LaNb<sub>4</sub>O<sub>6</sub> (space group P4/mmm, no. 123) | DFT (r2SCAN) | reflectivity at 450 nm 36 % | reflectivity at 550 nm 44 % | reflectivity at 633 nm 45 % | reflectivity at 650 nm 42 %